DFT results

1. CdZnSe2 (space group Cm), F on Se's site, site 2a at 0.44 0 0.79: r2SCAN+rVV10 with HSE06 band edges zero phonon line (hole capture at charge -1) 1.39 eV, relaxation energy (hole capture at charge -1) 0.61 eV, mean phonon energy (hole capture at charge -1) 17 meV, lower bound on the Huang Rhys factor (hole capture at charge -1) 35.8, classical barrier to nonradiative capture (hole capture at charge -1) 0.25 eV, emission peak if radiative (hole capture at charge -1) 0.78 eV